DFT results

LDA predicts that InAlSb2 in P-4m2, no. 115 has a cell volume of 123.6 Å³ and a number of atoms in the cell of 4.
PBE gives Cs2LiOs2O6 in R-3, no. 148 a volume of the unit cell (hexagonal axes, Z = 3) of 887.4 Å³ and a volume per atom of 26.89 Å³.
r2SCAN gives LaSc4Ag5 in P4/mmm, no. 123 a unit cell volume (10 atoms) of 212.3 Å³ and a volume per atom of 21.23 Å³.
PBE gives BiTaO4 in P-4m2, no. 115 a unit cell volume of 76.60 Å³ and a number of formula units Z of 1.
PET-OMat-S (machine-learned potential) predicts that NbV3CN3 in P3m1, no. 156 has a unit-cell volume (8 atoms) of 75.89 Å³.
PBE gives Hf3Ta3Pt7Sn7 in R3 a conventional cell volume (hexagonal axes, Z = 3) of 1327 Å³.
PBEsol predicts that cubic Ag3PO4 has a cell volume V of 213.4 Å³ and a number of atoms in the cell of 16.
PBE+U predicts that CsK7Fe2O6 in C2/m, no. 12 has a cell volume V of 733.1 Å³ and a number of formula units Z of 2.
r2SCAN gives YScCu2Sn2 in P3m1, no. 156 a volume of the unit cell (6 atoms) of 121.7 Å³.
r2SCAN predicts that CdBe2Zn2Se5 in R3m has a unit-cell volume (hexagonal axes) of 647.7 Å³, a number of formula units Z of 3 and a volume per atom of 21.59 Å³.
r2SCAN gives BaAg4Al4 in I422, no. 97 a volume of the conventional unit cell (18 atoms) of 390.1 Å³.
r2SCAN predicts that Ba5SrTa36O96 in C2, no. 5 has a volume of the unit cell of 3613 Å³ and a number of atoms in the cell of 276.
PBEsol predicts that Li6SbAs in R-3m, no. 166 has a cell volume V (hexagonal axes) of 374.7 Å³ and a number of atoms in the cell of 24.
r2SCAN predicts that MgWN2 in P-6m2, no. 187 has a cell volume V (Z = 1) of 39.40 Å³.
r2SCAN predicts that Ru5Cu2Al7 in P4/mmm, no. 123 has a volume of the unit cell of 184.5 Å³ and a number of formula units Z of 1.
PBEsol predicts that BeHgS2 in I-42d, no. 122 has a cell volume V of 299.9 Å³ and a number of atoms in the cell of 16.
r²SCAN+rVV10 predicts that LaBiO2Te in P4/nmm, no. 129 has a unit cell volume of 209.7 Å³, a number of atoms in the cell of 10 and a volume per atom of 20.97 Å³.
MACE-MPA-0 (machine-learned potential) gives KCuMnS2 in I-4m2 a unit-cell volume of 216.9 Å³ and a number of formula units Z of 2.
r²SCAN0 gives La2W3O12 in P-421m, no. 113 a unit cell volume of 644.6 Å³ and a number of atoms in the cell of 34.
PBEsol gives Ba3Ga3Si2SbO14 in P321 a conventional cell volume of 322.6 Å³ and a number of atoms in the cell of 23.
r²SCAN+rVV10 predicts that IrP2 in P21/c, no. 14 has a conventional cell volume (12 atoms) of 182.0 Å³ and a volume per atom of 15.17 Å³.
r2SCAN predicts that MgCrPaO6 in C2, no. 5 has a unit-cell volume of 211.5 Å³, a number of formula units Z of 2 and a volume per atom of 11.75 Å³.
PBEsol predicts that Ba5BiAsO2 in Cm, no. 8 has a conventional cell volume of 570.9 Å³ and a number of formula units Z of 2.
r²SCAN+rVV10 gives Ce2SbBr2 in P-3m1, no. 164 a unit cell volume of 170.2 Å³ and a number of formula units Z of 1.
r²SCAN+rVV10 predicts that W2O3Cl4 in C2/m, no. 12 has a volume of the conventional unit cell of 358.9 Å³, a number of atoms in the cell of 18 and a volume per atom of 19.94 Å³.
r2SCAN gives Mn4NiPd5 in C2/m, no. 12 a conventional cell volume (20 atoms) of 286.2 Å³.
PBEsol predicts that Al5As2P2Sb in Imm2, no. 44 has a unit cell volume of 459.9 Å³, a number of formula units Z of 2 and a volume per atom of 23.00 Å³.
r2SCAN predicts that Au2GeO3 in Imm2, no. 44 has a unit cell volume of 181.0 Å³, a number of formula units Z of 2 and a volume per atom of 15.09 Å³.
PET-MAD-S 1.6 (machine-learned potential) predicts that GaScN2 in Cm, no. 8 has a volume of the unit cell of 205.5 Å³ and a number of formula units Z of 4.
r2SCAN predicts that ZrWC in P3m1, no. 156 has a cell volume (Z = 1) of 43.18 Å³ and a volume per atom of 14.39 Å³.
r2SCAN gives BaBi2Sc2O7 in R32, no. 155 a unit cell volume (hexagonal axes) of 732.5 Å³ and a number of atoms in the cell of 36.
SCAN+rVV10 predicts that In2B2NSb3 in P3m1 has a unit cell volume (8 atoms) of 171.1 Å³ and a volume per atom of 21.39 Å³.